compound; symmetry; system; functional; remark; Ea(NH3* dissociation, r2SCAN) [eV]; DFT-r2SCAN reaction barrier for NH3 dissociation starting from the free molecule and clean surface [eV]; NH3 dissociation TS energy (r2SCAN) [eV]
BaGaGe; P63/mmc; (10-14) surface; r²SCAN; on (10−14), N next to Ba, H to Ba and Ga; 1.00; 0.34; 0.345